First-principles data

r²SCAN predicts that a (010) slab of (NH4)3NaSn4F12 [P1] has a surface formation energy of 0.25 J m⁻².